DFT results

Cs2LiRhI6 (P-3m1, trigonal); r2SCAN+rVV10; magnetic moment per formula unit: 0.00 μB
CoGeVO4 (Pnma, orthorhombic); PBE+U; magnetic moment per formula unit: 0.00 μB